DFT results

crystal & symmetry & case & theory & remark & result \\
\hline
CoNiAl & P3m1 & - & PBEsol+DMFT & - & Sommerfeld constant 28.005 mJ/(mol K²) \\
amorphous Hf51Ti27Si22 oxide & - & - & r2SCAN+rVV10 & a learned potential made the glass & phonon contribution to the entropy at room temperature 2.16 k_B per atom; zero-point energy (ZPE) 77.9 meV per atom \\
Y4Rh3Au & P4/mmm & - & r2SCAN meta-GGA & - & distance to the convex hull 13 meV per atom; atomisation energy per atom 5.41 eV atom⁻¹; N(E_F) 0.51 per eV per atom; bare electronic specific heat coefficient γ 9.52 mJ/(mol K²); calculated density 8.62 g/cm3; formation energy with SOC -0.886 eV atom⁻¹ \\
ZrTa2Fe3 & P4/mmm & +1.2% biaxial strain in the (001) plane & PBEsol+DMFT & - & Sommerfeld constant 38.226 mJ/(mol K²) \\